Computed values

We ran r²SCAN on cubic spinel zinc thioaluminate and found that its incompressibility is 95 GPa.
We ran PBEsol on YSbO3 (space group R3m) (at 1.5 GPa) (remark: without LO-TO splitting) and found that its highest phonon wavenumber at q = 0 (without LO–TO splitting) is 664 cm-1.
When InGa3NAs3 (space group Pm, no. 6) (+3% (010) biaxial strain) is calculated with r²SCAN, the lowest optical-branch frequency at the BZ center (negative for an imaginary mode) is 61.86 cm-1.
We ran r²SCAN on La2MgPt4Sn3 (space group P-4m2) and found that its bandwidth of hyperbolic dispersion is 0.00 eV and its average interband dielectric loss factor ε″ over the 800–2500 nm band is 34.
We ran r2SCAN with HSE06 band edges on an iron-on-aluminum substitution (Fe_Al) in alpha-alumina (space group R-3c, no. 167) and found that its transition level ε(−1/−2) measured from the VBM is 7.48 eV and its transition level ε(−1/−2) measured down from the CBM is 0.61 eV.
When the aluminum-hafnium pair (Al_Ge–Hf_Ge) in α-quartz germanium dioxide is calculated with HSE06 (remark: the host may rearrange around Al_Ge–Hf_Ge(+1); shallow levels aren't counted), the maximum stable defect charge q is 1 e.
When holes in (UO2)2(C2O4)(OH)2·2H2O (space group P-1) is calculated with HSE06 + spin-orbit coupling, the thermopower at 900 K for a doping level of 1e+18 cm⁻³ is 765 uV/K, the thermopower at 900 K for a doping level of 1e+19 cm⁻³ is 566 uV/K, the thermopower at 900 K for a doping level of 1e+20 cm⁻³ is 368 uV/K and the thermopower at 900 K for a doping level of 1e+21 cm⁻³ is 163 uV/K.
We ran r²SCAN on Ca2CoGa4Ge2 (space group I4/mmm, no. 139) and found that its reflectance dip wavelength is 460 nm and its reflectance at the local minimum of the reflection spectrum is 43 %.